Formula  Space group  Functional  r2SCAN band gap at 300 K [eV]  experiment
SiC  P3m1  r2SCAN  1.89  SiC (2H, P63mc): band gap = 3.3 eV (indirect)